DFT results

Task: estimate the r²SCAN result for orthorhombic Al₂Au₃Ba (space group Cmcm).
Answer: Bader partial charge averaged over Ba sites 1.34 e, Bader partial charge averaged over Au sites -1.65 e and Bader partial charge averaged over Al sites 1.81 e

Q: What does r²SCAN give for tetragonal Al₃BiPd₁₂ (space group P4/mmm)?
A: The Bader partial charge averaged over Pd sites is -0.49 e, the Bader partial charge averaged over Al sites is 1.72 e and the Bader partial charge averaged over Bi sites is 0.71 e.

Q: What does r²SCAN give for rhombohedral Al₂Au₄MgMn (space group R-3m)?
A: The Bader partial charge averaged over Mg sites is 1.64 e, the Bader partial charge averaged over Mn sites is 0.97 e, the Bader partial charge averaged over Au sites is -1.49 e and the Bader partial charge averaged over Al sites is 1.68 e.

Task: estimate the r²SCAN result for MgIn2F8 (space group C2/m).
Answer: Bader partial charge averaged over Mg sites 1.80 e, Bader partial charge averaged over In sites 2.24 e and Bader partial charge averaged over F sites -0.78 e

Task: estimate the r²SCAN result for ErTl3 (space group Pm-3m).
Answer: Bader partial charge averaged over Er sites 1.49 e and Bader partial charge averaged over Tl sites -0.50 e

Task: estimate the r²SCAN result for orthorhombic Pd₂Si₃Ti₃ (space group Cmcm).
Answer: Bader partial charge averaged over Ti sites 1.34 e, Bader partial charge averaged over Pd sites -1.21 e and Bader partial charge averaged over Si sites -0.53 e

Q: What does r²SCAN give for Co2Pt (space group C2/m)?
A: The Bader partial charge averaged over Co sites is 0.28 e and the Bader partial charge averaged over Pt sites is -0.56 e.

Task: estimate the r²SCAN result for tetragonal AsMg₂Pd₉ (space group P4/mmm).
Answer: Bader partial charge averaged over Mg sites 1.62 e, Bader partial charge averaged over Pd sites -0.38 e and Bader partial charge averaged over As sites 0.20 e

Task: estimate the r2SCAN+U result for trigonal Cs₃F₉PuRb₂ (space group P-3m1).
Answer: Bader partial charge averaged over Cs sites 0.91 e, Bader partial charge averaged over Rb sites 0.89 e, Bader partial charge averaged over Pu sites 2.72 e and Bader partial charge averaged over F sites -0.81 e

Q: What does r²SCAN give for Ca2MgCu2 (space group C2/c)?
A: The Bader partial charge averaged over Ca sites is 1.30 e, the Bader partial charge averaged over Mg sites is 0.82 e and the Bader partial charge averaged over Cu sites is -1.71 e.

Q: What does r²SCAN give for tetragonal AgLa₂O₄ (space group I4/mmm)?
A: The Bader partial charge averaged over Ag sites is 0.84 e, the Bader partial charge averaged over La sites is 2.12 e and the Bader partial charge averaged over O sites is -1.27 e.

Task: estimate the r²SCAN result for monoclinic Cd₂Cs₂O₄Sr (space group C2/m).
Answer: Bader partial charge averaged over Cs sites 0.80 e, Bader partial charge averaged over Sr sites 1.58 e, Bader partial charge averaged over Cd sites 1.05 e and Bader partial charge averaged over O sites -1.32 e

Task: estimate the r²SCAN result for orthorhombic Cu₃La (space group Pnma).
Answer: Bader partial charge averaged over La sites 1.37 e and Bader partial charge averaged over Cu sites -0.46 e

Q: What does r²SCAN give for trigonal Cu₂FeO₉Sr₃ (space group P-3m1)?
A: The Bader partial charge averaged over Sr sites is 1.63 e, the Bader partial charge averaged over Cu sites is 1.44 e, the Bader partial charge averaged over Fe sites is 1.94 e and the Bader partial charge averaged over O sites is -1.08 e.

Task: estimate the r²SCAN result for MgPdSi (space group P21/c).
Answer: Bader partial charge averaged over Mg sites 1.62 e, Bader partial charge averaged over Pd sites -1.39 e and Bader partial charge averaged over Si sites -0.23 e